First-principles data

* Pd3AgZn (space group C2/m): r²SCAN volume 15 A^3/atom